Simulation summary

[r²SCAN+rVV10] CdB4N4 in P-6m2: net spin moment = 0.00 μ_B/atom
[r2SCAN meta-GGA] TiP2O7 (titanium pyrophosphate) in P21: electron effective mass at 3° from [10−1] = 3.9 m_e, me* along b = 4.3 m_e, electron effective mass at 24° from [101] = 13 m_e